First-principles data

r2SCAN+rVV10 run on C6H9N5Pd (P-1) finished: average partial charge on palladium by Bader partitioning = 0.74 e, average partial charge on carbon by Bader partitioning = 0.70 e, average partial charge on nitrogen by Bader partitioning = -1.36 e, average partial charge on hydrogen by Bader partitioning = 0.21 e
r2SCAN+U run on CuHPO4 (R-3) finished: Curie–Weiss θ = -0.39 K
PET-MAD-S 1.6 (machine-learned potential) run on TlKI2 (R3m) finished: frequency of the lowest Γ-point optical mode (negative values denote imaginary frequencies) = 40.12 cm-1
DFT (r2SCAN) run on RuScBa2O6 (Fm-3m) finished: total magnetic moment per atom = 0.0 μB per atom